We ran r²SCAN on ScCuSi2 [Cmcm] and found that its absorption cross section per unit volume of a small sphere in water from 400 to 700 nm is 13 μm²/μm³ and its absorption cross section per unit volume of a small sphere in water from 700 to 1350 nm is 4.3 μm²/μm³.

When orthorhombic Sc3Rh5 [No. 65] is calculated with r²SCAN (remark: metallic, and in good metals electrons carry most of the heat), the B/G is 2.75, the longitudinal sound velocity is 5.40 km/s, the shear sound velocity is 2.67 km/s, the average speed of sound is 3.00 km/s, the Debye temperature (ΘD) is 357 K and the minimum lattice thermal conductivity κ_min is 0.96 W m-1 K-1.

We ran r²SCAN on orthorhombic Ca2CoRh2 [No. 71] and found that its net spin moment is 0.00 μB per atom.

When an interstitial H atom (H_i) in rhombohedral Mg3TeO6 [No. 146] is calculated with DD-RSH-CAM (remark: further charges may be stable), the transition level (−1/+1) above Ev is 5.63 eV and the transition level (−1/+1) below Ec is 1.40 eV.

When tetragonal Zr6CN5 [No. 123] is calculated with GGA-PBEsol, the single-crystal elastic constant C33 is 563.2 GPa, the single-crystal elastic constant C44 is 129.0 GPa, the ν_VRH is 0.247, the aggregate compressional wave velocity VP is 8.100 km/s, the transverse acoustic velocity vT in polycrystalline form is 4.696 km/s and the Debye temperature ΘD from the average sound velocity is 678.6 K.

We ran r²SCAN on tetragonal V4MnSi3 [No. 140] and found that its shear modulus is 124 GPa, its Young modulus is 306 GPa, its Poisson ratio (ν) is 0.23, its mass per unit volume is 5.62 g/cm3, its bulk modulus is 188 GPa and its universal anisotropy index A^U is 0.23.

We ran r²SCAN+U on V3O5F [Pmn21] and found that its convex hull distance ΔE_hull is 0.0 meV/atom and its mass per unit volume is 4.53 g/cm3.

We ran r²SCAN on rhombohedral UAs [No. 166] and found that its density of states at the Fermi level with spin-orbit coupling is 0.77 per eV per atom.